Computed values

Crystal; Symmetry; Method; Remark; Result
Sr2GeTiO6; P-3m1, trigonal; SevenNet-l3i5 (machine-learned potential); -; unit cell volume (10 atoms) 136.3 Å³
La-Y-Pt-Pd compound LaYPtPd; Amm2, orthorhombic; PBEsol; -; unit cell volume (8 atoms) 183.4 Å³
CuAgN2C2O2; P-1, triclinic; vdW-DF; -; "volume of the conventional unit cell 129.2 Å³; number of atoms in the cell 8"
Sn3Si5 (tin silicide); Pm, monoclinic; r2SCAN; -; "cell volume V 202.0 Å³; number of formula units Z 1; volume per atom 25.25 Å³"
As2O5; P41212, tetragonal; r²SCAN+rVV10; -; volume of the conventional unit cell (Z = 4) 339.9 Å³
ordered HfSe1.5S1.5; Pm, monoclinic; r²SCAN+rVV10; -; unit cell volume (8 atoms) 179.4 Å³
karrooite (MgTi2O5); Cmcm, orthorhombic; HSE06; -; cell volume (32 atoms) 360.6 Å³
(SCl3)(ICl4); Cm, monoclinic; r²SCAN+D4; -; "unit cell volume 546.7 Å³; number of formula units Z 2"
TlPbSeI; R3m, rhombohedral; r²SCAN+rVV10; -; "unit cell volume (hexagonal axes) 416.8 Å³; number of atoms in the cell 12"
Mn2TcO6 (manganese technetium oxide); P-31m, trigonal; r²SCANh; -; "unit cell volume 85.95 Å³; number of formula units Z 1"
CrSi2; I4/mmm; r2SCAN; -; "cell volume V (6 atoms) 69.66 Å³; volume per atom 11.61 Å³"
CrZr2V2O12 (chromium zirconium vanadium oxide); Pbcn, orthorhombic; r2SCAN; -; "unit cell volume (Z = 4) 1167 Å³; volume per atom 17.16 Å³"
Bi3Sb3S2Te7; P1, triclinic; HSE06+D3; -; "volume of the unit cell 485.8 Å³; number of formula units Z 1"
rock-salt CaS; -; r2SCAN; -; "unit cell volume 184.6 Å³; number of atoms in the cell 8"
Ba2AuSbTe4; Pmmm, orthorhombic; r2SCAN; -; "unit cell volume 301.3 Å³; number of formula units Z 1"
Mo-Cu compound Mo3Cu; P2/m, monoclinic; AM05; -; "unit cell volume (4 atoms) 57.94 Å³; volume per atom 14.49 Å³"
Cs2NaNpCl6 (cesium sodium neptunium chloride); I4/m, tetragonal; r²SCAN+rVV10; -; unit cell volume (20 atoms) 632.0 Å³
C16H15ClN4O2; P-1; r²SCAN+rVV10; -; "unit cell volume 715.2 Å³; number of atoms in the cell 76"
Rb2Bi2(SeO3)3F2; Cm, monoclinic; r2SCAN; -; unit-cell volume (36 atoms) 607.0 Å³
Ta-V-Pd compound Ta5VPd2; P-4m2, tetragonal; r2SCAN; -; "cell volume 134.4 Å³; number of atoms in the cell 8"
Cs2CO3; P21/c, monoclinic; vdW-DF-cx; it relaxed far from the starting structure; cell volume V (Z = 4) 494.6 Å³
Ba2Cu2In; Immm; PET-OMat-S (machine-learned potential); doubtful: it relaxed to a cell whose proportions differ from the given one's by over 8%; "cell volume 292.4 Å³; number of formula units Z 2"
Sn5Te4S; R3m; r²SCAN+rVV10; -; "cell volume V (hexagonal axes) 903.0 Å³; number of atoms in the cell 30; volume per atom 30.10 Å³"
La-Mn-Ni compound LaMnNi4; P-6m2, hexagonal; r2SCAN; -; "volume of the unit cell (Z = 1) 88.32 Å³; volume per atom 14.72 Å³"
Fe4MnCoPt4Ni2; P4mm, tetragonal; PBEsol; -; volume of the unit cell (12 atoms) 152.0 Å³
B19 MoPt; -; HSE06+D3; -; "unit cell volume 57.44 Å³; number of atoms in the cell 4"
Hg4Mg2SeTe5; Cm, monoclinic; LDA; -; unit-cell volume (24 atoms) 786.4 Å³
AcLaTl2Se2S2; P2/m, monoclinic; r2SCAN; -; "unit-cell volume 256.4 Å³; number of formula units Z 1; volume per atom 32.05 Å³"
Th2SiP; R-3m, rhombohedral; PBEsol; -; volume of the unit cell (hexagonal axes, Z = 3) 307.3 Å³
RbMgH2F; P4/mmm; r²SCAN+D4+SOC; -; unit cell volume (Z = 1) 67.52 Å³
Re-Ag compound Re2Ag; Fmmm, orthorhombic; WC; -; "cell volume 187.1 Å³; number of atoms in the cell 12"
MgGa2SiO6; P-6m2; PBE; -; unit cell volume (10 atoms) 104.4 Å³